DFT results

G0W0 with spin-orbit coupling gives orthorhombic MgPRbSe<sub>4</sub> (space group No. 23) a calculated band gap of 3.74 eV.
DD-r2SCANH with spin-orbit coupling gives orthorhombic Rb<sub>3</sub>Se<sub>4</sub>Ta (space group No. 62) a calculated band gap of 4.12 eV.
DFT-HSE06 gives orthorhombic La<sub>2</sub>O<sub>4</sub>Zn (space group No. 64) a calculated band gap of 3.28 eV.
DFT-HSE06 predicts that orthorhombic PbTiO<sub>3</sub> (lead titanium oxide) (space group No. 38) has a calculated band gap of 3.36 eV.
r2SCAN+rVV10 predicts that monoclinic Cl<sub>6</sub>GeSn<sub>2</sub> (space group No. 14) has a calculated band gap of 3.17 eV.
DFT-PBE predicts that rhombohedral AlBN<sub>2</sub> (space group No. 160) has a calculated band gap of 3.14 eV.
DFT-r2SCAN gives rock-salt strontium sulphide (space group No. 225) ((111)-plane biaxial strain: +4.5%) a calculated band gap of 2.79 eV. Measurements on unstrained SrS (Fm-3m) find a band gap of 4.1 eV (298 K).
DFT-HSE06 gives K2Sb2Al2O7 (space group P-3m1) a calculated band gap of 4.50 eV.
PW91 gives a (110) film of NaBi (about 12 Å thick ({100} on the underlying cubic axes), with Cd for the outermost Na) a calculated band gap of 0.00 eV.
DFT-PBE gives orthorhombic AgAsClIn (space group No. 24) ((001)-plane biaxial strain: +2%) a calculated band gap of 0.22 eV.
DFT (LDA) predicts that bcc metallic lithium ((111)-plane biaxial strain: -0.75%) has a calculated band gap of 0.00 eV. In experiments on unstrained Li (bcc, Im-3m), the band gap is 0 eV (a metal, no gap).
DFT-r2SCAN predicts that tetragonal Ga<sub>3</sub>Mg<sub>5</sub> (space group No. 140) has a calculated band gap of 0.00 eV.
DFT (LDA) gives orthorhombic GeSe<sub>2</sub>Sn (space group No. 26) (in the SnGeS<sub>2</sub> lattice) a calculated band gap of 0.17 eV.
DFT-r2SCAN gives WMn2B2 (space group P4/m) a calculated band gap of 0.00 eV.
DFT-HSE06 gives In(NO2)Cl2 (space group Cmcm) a calculated band gap of 4.55 eV.
DD-r2SCANH with spin-orbit coupling gives trigonal CsO<sub>3</sub>Pt<sub>2</sub> (space group No. 164) a calculated band gap of 2.50 eV.